At the DFT (r2SCAN) level, AlB12C2 (No. 8) shows a F_vib(50 K) of 129 meV/atom, a F_vib(100 K) of 129 meV/atom, a F_vib(200 K) of 127 meV/atom, a F_vib(298 K) of 123 meV/atom, a F_vib(600 K) of 86 meV/atom and a F_vib(1000 K) of -9 meV/atom.

At the DFT (r2SCAN) level, ScPt2Ge (No. 194) shows an imaginary part of the dielectric constant due to interband transitions at 0.5 eV of 44, an imaginary part of the dielectric constant due to interband transitions at 0.75 eV of 19, an imaginary part of the dielectric constant due to interband transitions at 1 eV of 8.9, an imaginary part of the dielectric constant due to interband transitions at 1.25 eV of 28, an imaginary part of the dielectric constant due to interband transitions at 1.5 eV of 24 and an imaginary part of the dielectric constant due to interband transitions at 2 eV of 12.